F₂O₂Sr₂ in C2/m, valence-band holes by HSE06+SOC => Seebeck coefficient (1e+18 cm⁻³ doping, 900 K) 766 μV K⁻¹, Seebeck coefficient (1e+19 cm⁻³ doping, 900 K) 568 μV K⁻¹, Seebeck coefficient (1e+20 cm⁻³ doping, 900 K) 370 μV K⁻¹, Seebeck coefficient (1e+21 cm⁻³ doping, 900 K) 180 μV K⁻¹
B₂Ir₂Sr in Fddd, conduction electrons by HSE06+SOC => Seebeck coefficient (1e+18 cm⁻³ doping, 900 K) 24 μV K⁻¹, Seebeck coefficient (1e+19 cm⁻³ doping, 900 K) 24 μV K⁻¹, Seebeck coefficient (1e+20 cm⁻³ doping, 900 K) 22 μV K⁻¹, Seebeck coefficient (1e+21 cm⁻³ doping, 900 K) -3 μV K⁻¹
BaSb in P6̄2m, valence-band holes by r2SCAN+SOC (remark: The undoped crystal's own electrons and holes change the coefficient by 10 μV/K or more up to 10¹⁹ per cm³ at 600 K and up to 10²⁰ at 900 K, and the second set's often at heavier doping and lower temperature too. Those values, of which some even have their sign reversed, hang on the gap, and on giving electrons and holes the same relaxation time. r2SCAN usually makes a gap too narrow. HSE06 gives these bands a gap of 0.50 eV) => Seebeck coefficient (1e+18 cm⁻³ doping, 900 K) -232 μV K⁻¹, Seebeck coefficient (1e+19 cm⁻³ doping, 900 K) -165 μV K⁻¹, Seebeck coefficient (1e+20 cm⁻³ doping, 900 K) 159 μV K⁻¹, Seebeck coefficient (1e+21 cm⁻³ doping, 900 K) 82 μV K⁻¹
Hg2ZnS3 in P3m1, electrons by r2SCAN+SOC (remark: The undoped crystal's own electrons and holes change the coefficient by 10 μV/K or more up to 10¹⁸ per cm³ at 600 K and up to 10¹⁸ at 900 K, and the second set's often at heavier doping and lower temperature too. Those values hang on the gap, and on giving electrons and holes the same relaxation time. r2SCAN usually makes a gap too narrow. HSE06 gives these bands a gap of 0.97 eV) => Seebeck coefficient (1e+18 cm⁻³ doping, 900 K) -169 μV K⁻¹, Seebeck coefficient (1e+19 cm⁻³ doping, 900 K) -146 μV K⁻¹
tellurium dioxide (TeO₂) in Pmc2₁, valence-band holes by r2SCAN+SOC => Seebeck coefficient (1e+18 cm⁻³ doping, 900 K) 741 μV K⁻¹, Seebeck coefficient (1e+19 cm⁻³ doping, 900 K) 542 μV K⁻¹, Seebeck coefficient (1e+20 cm⁻³ doping, 900 K) 346 μV K⁻¹, Seebeck coefficient (1e+21 cm⁻³ doping, 900 K) 160 μV K⁻¹
Ba₃CaSe₄ in Cmmm, valence-band holes by HSE06+SOC => Seebeck coefficient (1e+18 cm⁻³ doping, 900 K) 692 μV K⁻¹, Seebeck coefficient (1e+19 cm⁻³ doping, 900 K) 495 μV K⁻¹, Seebeck coefficient (1e+20 cm⁻³ doping, 900 K) 302 μV K⁻¹, Seebeck coefficient (1e+21 cm⁻³ doping, 900 K) 139 μV K⁻¹
KLiSO4 in P31c, electrons by r2SCAN+SOC => Seebeck coefficient (1e+18 cm⁻³ doping, 900 K) -572 μV K⁻¹, Seebeck coefficient (1e+19 cm⁻³ doping, 900 K) -375 μV K⁻¹, Seebeck coefficient (1e+20 cm⁻³ doping, 900 K) -187 μV K⁻¹
hexagonal Rb3Bi in P63/mmc, electrons by HSE06+SOC => Seebeck coefficient (1e+18 cm⁻³ doping, 900 K) -76 μV K⁻¹, Seebeck coefficient (1e+19 cm⁻³ doping, 900 K) -77 μV K⁻¹, Seebeck coefficient (1e+20 cm⁻³ doping, 900 K) -68 μV K⁻¹
CuGe₂P₃ in Cc, valence-band holes by r2SCAN+SOC (remark: The undoped crystal's own electrons and holes change the coefficient by 10 μV/K or more up to 10¹⁸ per cm³ at 300 K, up to 10¹⁹ at 600 K and up to 10²⁰ at 900 K, and the second set's often at heavier doping and lower temperature too. Those values, of which some even have their sign reversed, hang on the gap, and on giving electrons and holes the same relaxation time. r2SCAN usually makes a gap too narrow. HSE06 gives these bands a gap of 0.64 eV) => Seebeck coefficient (1e+18 cm⁻³ doping, 900 K) -8 μV K⁻¹, Seebeck coefficient (1e+19 cm⁻³ doping, 900 K) 66 μV K⁻¹, Seebeck coefficient (1e+20 cm⁻³ doping, 900 K) 206 μV K⁻¹, Seebeck coefficient (1e+21 cm⁻³ doping, 900 K) 89 μV K⁻¹
Na₂O₇V₂Zn in P4̄2₁m, conduction electrons by r2SCAN+SOC (remark: The electrons are so heavy that they may hop rather than move in bands, which the calculation assumes) => Seebeck coefficient (1e+18 cm⁻³ doping, 900 K) -846 μV K⁻¹, Seebeck coefficient (1e+19 cm⁻³ doping, 900 K) -648 μV K⁻¹, Seebeck coefficient (1e+20 cm⁻³ doping, 900 K) -449 μV K⁻¹, Seebeck coefficient (1e+21 cm⁻³ doping, 900 K) -248 μV K⁻¹
Cu₂HgS₂SnTe₂ in Fmm2, valence-band holes by r2SCAN+SOC (remark: The undoped crystal's own electrons and holes change the coefficient by 10 μV/K or more up to 10²⁰ per cm³ at 300 K, up to 10²⁰ at 600 K and up to 10²¹ at 900 K, and the second set's often at heavier doping and lower temperature too. Those values, of which some even have their sign reversed, hang on the overlap, and on giving electrons and holes the same relaxation time. r2SCAN can close a real gap. HSE06 gives these bands a gap of 0.23 eV) => Seebeck coefficient (1e+18 cm⁻³ doping, 900 K) -12 μV K⁻¹, Seebeck coefficient (1e+19 cm⁻³ doping, 900 K) -7 μV K⁻¹, Seebeck coefficient (1e+20 cm⁻³ doping, 900 K) 42 μV K⁻¹, Seebeck coefficient (1e+21 cm⁻³ doping, 900 K) 124 μV K⁻¹
Ga₂GeO₅ in Pnnm, valence-band holes by HSE06+SOC (remark: The holes are so heavy that they may hop rather than move in bands, which the calculation assumes) => Seebeck coefficient (1e+18 cm⁻³ doping, 900 K) 842 μV K⁻¹, Seebeck coefficient (1e+19 cm⁻³ doping, 900 K) 644 μV K⁻¹, Seebeck coefficient (1e+20 cm⁻³ doping, 900 K) 446 μV K⁻¹, Seebeck coefficient (1e+21 cm⁻³ doping, 900 K) 248 μV K⁻¹
K₅Te₃ in I4/m, conduction electrons by HSE06+SOC => Seebeck coefficient (1e+18 cm⁻³ doping, 900 K) -426 μV K⁻¹, Seebeck coefficient (1e+19 cm⁻³ doping, 900 K) -375 μV K⁻¹, Seebeck coefficient (1e+20 cm⁻³ doping, 900 K) -193 μV K⁻¹
Cl₂FTb in C2/c, valence-band holes by r2SCAN+SOC => Seebeck coefficient (1e+18 cm⁻³ doping, 900 K) 821 μV K⁻¹, Seebeck coefficient (1e+19 cm⁻³ doping, 900 K) 623 μV K⁻¹, Seebeck coefficient (1e+20 cm⁻³ doping, 900 K) 424 μV K⁻¹, Seebeck coefficient (1e+21 cm⁻³ doping, 900 K) 228 μV K⁻¹
scandium sesquisulfide (Sc₂S₃) in Fddd, conduction electrons by HSE06+SOC => Seebeck coefficient (1e+18 cm⁻³ doping, 900 K) -658 μV K⁻¹, Seebeck coefficient (1e+19 cm⁻³ doping, 900 K) -460 μV K⁻¹, Seebeck coefficient (1e+20 cm⁻³ doping, 900 K) -265 μV K⁻¹, Seebeck coefficient (1e+21 cm⁻³ doping, 900 K) -95 μV K⁻¹
inverse spinel magnesium orthostannate in Imma, conduction electrons by HSE06+SOC => Seebeck coefficient (1e+18 cm⁻³ doping, 900 K) -494 μV K⁻¹, Seebeck coefficient (1e+19 cm⁻³ doping, 900 K) -298 μV K⁻¹, Seebeck coefficient (1e+20 cm⁻³ doping, 900 K) -125 μV K⁻¹
GePdS in Pca2₁, valence-band holes by HSE06+SOC => Seebeck coefficient (1e+18 cm⁻³ doping, 900 K) -108 μV K⁻¹, Seebeck coefficient (1e+19 cm⁻³ doping, 900 K) 189 μV K⁻¹, Seebeck coefficient (1e+20 cm⁻³ doping, 900 K) 285 μV K⁻¹, Seebeck coefficient (1e+21 cm⁻³ doping, 900 K) 138 μV K⁻¹
cubic double perovskite barium zinc tungstate, conduction electrons by HSE06+SOC => Seebeck coefficient (1e+18 cm⁻³ doping, 900 K) -786 μV K⁻¹, Seebeck coefficient (1e+19 cm⁻³ doping, 900 K) -588 μV K⁻¹, Seebeck coefficient (1e+20 cm⁻³ doping, 900 K) -390 μV K⁻¹, Seebeck coefficient (1e+21 cm⁻³ doping, 900 K) -195 μV K⁻¹
As₄Cd₂GeSi in I4̄, valence-band holes by HSE06+SOC => Seebeck coefficient (1e+18 cm⁻³ doping, 900 K) 615 μV K⁻¹, Seebeck coefficient (1e+19 cm⁻³ doping, 900 K) 423 μV K⁻¹, Seebeck coefficient (1e+20 cm⁻³ doping, 900 K) 246 μV K⁻¹, Seebeck coefficient (1e+21 cm⁻³ doping, 900 K) 112 μV K⁻¹
RbS₂Sc in R3̄m, valence-band holes by r2SCAN+SOC => Seebeck coefficient (1e+18 cm⁻³ doping, 900 K) 697 μV K⁻¹, Seebeck coefficient (1e+19 cm⁻³ doping, 900 K) 499 μV K⁻¹, Seebeck coefficient (1e+20 cm⁻³ doping, 900 K) 303 μV K⁻¹, Seebeck coefficient (1e+21 cm⁻³ doping, 900 K) 128 μV K⁻¹
As₃Ga₅S₃ in Pmm2, conduction electrons by r2SCAN+SOC => Seebeck coefficient (1e+18 cm⁻³ doping, 900 K) -487 μV K⁻¹, Seebeck coefficient (1e+19 cm⁻³ doping, 900 K) -299 μV K⁻¹, Seebeck coefficient (1e+20 cm⁻³ doping, 900 K) -151 μV K⁻¹
Ba₂Nb₂O₇ in C2/m, conduction electrons by r2SCAN+SOC => Seebeck coefficient (1e+18 cm⁻³ doping, 900 K) -742 μV K⁻¹, Seebeck coefficient (1e+19 cm⁻³ doping, 900 K) -544 μV K⁻¹, Seebeck coefficient (1e+20 cm⁻³ doping, 900 K) -348 μV K⁻¹, Seebeck coefficient (1e+21 cm⁻³ doping, 900 K) -168 μV K⁻¹
orthorhombic silicon diphosphide in Pbam, conduction electrons by HSE06+SOC => Seebeck coefficient (1e+18 cm⁻³ doping, 900 K) -714 μV K⁻¹, Seebeck coefficient (1e+19 cm⁻³ doping, 900 K) -515 μV K⁻¹, Seebeck coefficient (1e+20 cm⁻³ doping, 900 K) -320 μV K⁻¹, Seebeck coefficient (1e+21 cm⁻³ doping, 900 K) -138 μV K⁻¹
ZrP2Se6 in R3, holes by r2SCAN+SOC => Seebeck coefficient (1e+18 cm⁻³ doping, 900 K) 760 μV K⁻¹, Seebeck coefficient (1e+19 cm⁻³ doping, 900 K) 562 μV K⁻¹, Seebeck coefficient (1e+20 cm⁻³ doping, 900 K) 364 μV K⁻¹, Seebeck coefficient (1e+21 cm⁻³ doping, 900 K) 166 μV K⁻¹